Calculated properties

At the DFT (PBEsol) level, Cu2SnP2 in P-3m1 shows a density of states within about 0.2 eV of the Fermi level of 0.446 states/eV per atom.

At the HSE06 hybrid DFT level, ε-Ti2N in P42/mnm (-3% biaxial strain in the (110) plane, other dimensions held) shows a density of states within about 0.2 eV of the Fermi level of 0.321 states/eV per atom, an energy relative to the unstrained cell of 42.94 meV/atom and a mean in-plane stress, positive in tension of -20.57 GPa.

At the optPBE-vdW level, Pb2HgSnSe4 in P2/m shows a density of states within about 0.2 eV of the Fermi level of 0.141 states/eV per atom.

According to N12, LaPt2Zn2 in I4/mmm has a density of states within about 0.2 eV of the Fermi level of 0.449 states/eV per atom.